Simulation summary

| Formula | Space group | System | Theory | Remark | Result | observed |
|---|---|---|---|---|---|---|
| Ca₂AgZnF₈ | P-1, triclinic | - | DFT (r2SCAN) | - | electron effective mass along an axis tilted 2 degrees from [1−10] 6.0 m₀ | - |
| K₃FeNp₂O₉ | P-3m1, trigonal | - | DFT (r2SCAN) | - | effective mass of electrons in the (001) plane 8.7 m₀ | - |
| LiScF₄ | I4₁/a, tetragonal | (001) surface, top layer 2 F, then LiSc, from the bulk band edges | hybrid DFT (HSE06) | - | E_vac − E_VBM 11.2 eV | - |
| MgCu₄Sn | F-43m, cubic | (001) biaxial strain, ε = -2% | DFT (r2SCAN) | - | lowest zone-center optical phonon frequency (negative if imaginary) 78.39 1/cm | - |
| TmBi₂O₄Cl | P4/mmm, tetragonal | - | DFT (r2SCAN) | - | α_e 1.44; electron-polaron binding energy E_b 70 meV; electron-polaron mass m_pol 0.37 m₀; Fröhlich coupling constant α for holes 2.82; E_bind of the hole polaron 141 meV; polaron-renormalised hole mass 1.9 m₀ | - |
| RuCu2Ti | F-43m | - | hybrid DFT (HSE06) | - | calculated bandgap 0.0 eV | - |
| C8H13CdCl2N5O4 | P-1 | Cl vacancy, site 2i at 0.49 0.65 0.1 | hybrid DFT (HSE06) | - | E(+1/-1) - E_VBM 3.04 eV; E_CBM - E(+1/-1) 1.41 eV | - |
| amorphous ZrO₂/largely disordered PtY interface, with 2 interfacial O atoms per nm² | - | - | DFT (r2SCAN) | a learned potential made the glass; this method failed its lab check | effective work function 3.502 eV | - |
| LiCd3 | Pm-3m | (111) surface | DFT (r2SCAN) | - | surface energy σ 0.5 J m⁻² | - |
| Cu₄CdSn | P-6m2, hexagonal | - | r2SCAN, from the Fermi surface | - | mean plasma frequency 6.60 eV | - |
| La₅Ru₃Al₂ | I2₁3, cubic | - | DFT (r2SCAN) | - | unscreened Drude ħω_p 1.93 eV; lowest plasmon energy 11.95 eV; solar absorptance of an opaque sample 43 %; luminous transmittance of a 10 nm thick film 16 %; average interband contribution to Im(ε) in the 800–2500 nm range 35 | - |
| YBi₂ScO₆ | R3, rhombohedral | - | DFT (r2SCAN) | signs depend on the cell's orientation | Pockels tensor component r33 -12.7 pm/V; Pockels tensor component r13 -11.0 pm/V; Pockels tensor component r51 -10.2 pm/V; Pockels tensor component r22 -4.77 pm/V; Pockels tensor component r41 -1.10 pm/V; Pockels tensor component r11 -0.99 pm/V | - |
| V₃Rh₃Pd₂ | Immm, orthorhombic | - | DFT (r2SCAN) | - | magnetic moment 0.0 Bohr magnetons per atom | - |
| ordered Cs₀.₇₅Rb₀.₂₅HPo | Imm2, orthorhombic | - | WC | doubtful: it includes the strain energy of another functional's geometry | E_form -0.6 eV/atom | - |
| 2H Cu₃Al martensite | - | - | RPBE | −0.22 eV on another face | OH adsorption energy (RPBE) 0.07 eV | - |
| ordered In₀.₅Ga₀.₂₅Al₀.₂₅N | Imm2, orthorhombic | ε_biax = +2% in the (001) plane, all other strains zero | DFT (r2SCAN) | - | orientationally averaged effective hole mass (harmonic average) 0.752 m₀; ΔE vs. the undeformed cell 9.793 meV per atom; mean biaxial stress (tension positive) 5.952 GPa | - |
| V(PO₄)F | P-1, triclinic | - | r2SCAN+U | - | N_v at 300 K 5.8e+20 cm^-3; energy separation to the next valence band of the same spin 0.02 eV; depth of the opposite-spin valence-band top below the VBM 0.85 eV | - |
| Cu(001) on HfO2(100) (polar orthorhombic hafnia structure) | - | - | r2SCAN+rVV10 | this method failed a lab check: a work of adhesion's change between two substrates | interfacial work of separation 1.13 J m⁻²; work of adhesion W_ad (at most 2γ_metal) 1.13 J m⁻²; wetting angle 116 degrees | - |
| TaNi | P4/nmm, tetragonal | (001) biaxial strain, ε = +0.75% | DFT (r2SCAN) | without LO-TO splitting | highest Γ-point phonon frequency 224 1/cm | - |
| alpha-Mg | - | - | DFT (r2SCAN) | - | K_0 40 GPa | bulk modulus 35 GPa (hcp, 298 K) |
| Ge0.75Sn0.25Se | Pnma | random alloy | r2SCAN+rVV10 | - | mixing energy 4.7 meV per atom; alloy interaction parameter 0.050 eV per shared site; theoretical density 5.50 g cm⁻³; deviation from Vegard's law, (V − V_Vegard)/V_Vegard 0.4 % | - |
| Ba₃Cr₂O₈ | R-3m, rhombohedral | - | r2SCANh | - | E_form -2.7 eV/atom | - |
| delafossite CuGaO₂ | - | Cu 2p3/2 XPS peak | hybrid DFT (HSE06) | - | BE relative to the VBM 929.49 eV | - |
| CaYCuSe₂S | Cmcm, orthorhombic | - | HSE06 + SOC | - | intrinsic a-axis conductivity per unit relaxation time (σ_a/τ) at T = 900 K 7.9e-05 ×10¹⁸ per Ω m s; intrinsic b-axis conductivity normalised by the relaxation time τ at 900 K 4.3e-05 ×10¹⁸ per Ω m s; intrinsic c-axis conductivity per unit relaxation time (σ_c/τ) at T = 900 K 3.9e-05 ×10¹⁸ per Ω m s | - |
| Sc₂CrRu₅B₂ | P4/mbm, tetragonal | - | DFT (r2SCAN) | - | absorptive part of the interband relative permittivity at 3 eV 19; absorptive part of the interband relative permittivity at 5 eV 11 | - |
| Mn₂Fe₃W(PO₄)₆ | R3, rhombohedral | - | r2SCAN+U | - | Mn spin moment magnitude (with SOC) 4.32 μB; Fe spin moment magnitude (with SOC) 4.01 μB; W spin moment magnitude (with SOC) 0.42 μB; net spin moment μ_S from a spin-orbit calculation 4.05 μB per formula unit | - |
| ordered In₀.₃₇₅Ga₀.₆₂₅P | P3m1, trigonal | - | N12-SX | - | calculated smallest valence-to-conduction band gap at the same k-point 1.619 eV | - |
| V₉Mo | C2/m, monoclinic | - | DFT (r2SCAN) | - | occupation n_3d per V atom 4.0; occupied V 3d band center relative to the Fermi level -1.45 eV; occupation n_4d per Mo atom 5.5; occupied Mo 4d band center relative to the Fermi level -2.19 eV | - |
| Ca₆Ag₅ | Immm, orthorhombic | - | DFT (r2SCAN) | - | E_form -0.2 eV/atom | - |
| SnW₃S₇Te | P3m1, trigonal | - | rVV10 | - | volume per atom 21 A^3/atom | - |
| Rb₂Mn(SeO₄)₂·6H₂O | P2₁/c, monoclinic | - | r2SCAN+U | - | main component V_zz of the EFG tensor at Rb 1.82 ×10²¹ V/m²; (V_xx − V_yy)/V_zz at the Rb site 0.65; Rb quadrupolar coupling constant C_Q (absolute value) 5.88 MHz; position of the highest-frequency peak in the rubidium NQR spectrum 3.14 MHz; main component V_zz of the EFG tensor at Mn -2.88 ×10²¹ V/m²; (V_xx − V_yy)/V_zz at the Mn site 0.39 | - |
| Lu₃CP | Cmcm, orthorhombic | in the Sc₃CP lattice | r2SCAN-L | - | mean density of states in a window of roughly ±0.2 eV centred on E_F 0.647 states/eV per atom | - |